Calculated properties

Crystal	Symmetry	Case	Functional	Remark	H2 dissociation barrier starting from the gas-phase molecule at the r2SCAN level [eV]
Zr4TaAl3	I4/mcm	(411)-oriented surface	r2SCAN meta-GGA	on (411), with the saddle 0.53 eV below the gas	0